Calculations on holes in the valence band of Ge5Ru3Y2 in Ibam, orthorhombic with r2SCAN + spin-orbit coupling (remark: The undoped crystal's own electrons and holes change the coefficient by 10 μV/K or more up to 10²⁰ per cm³ at 300 K, up to 10²¹ at 600 K and up to 10²¹ at 900 K, and the second set's often at heavier doping and lower temperature too. Those values hang on the overlap, and on giving electrons and holes the same relaxation time. HSE06 gives these bands no gap) yield a thermopower at 600 K for a doping level of 1e+18 cm⁻³ of 9 uV/K, a thermopower at 600 K for a doping level of 1e+19 cm⁻³ of 10 uV/K, a thermopower at 600 K for a doping level of 1e+20 cm⁻³ of 14 uV/K and a thermopower at 600 K for a doping level of 1e+21 cm⁻³ of 29 uV/K.